{"compound": "YGaOSe2", "space_group": "P4/nmm", "method": "DFT-LDA", "cell volume [Å³]": 184.6, "number of formula units Z": 2}